DFT results

* Y12Fe2In3 (space group I4/mmm): r²SCAN largest spin magnetic moment in an atom-centered sphere 2.42 Bohr magnetons
* Al<sub>5</sub>TiSc<sub>4</sub> (space group P4/mmm): r²SCAN largest spin magnetic moment in an atom-centered sphere 0.75 Bohr magnetons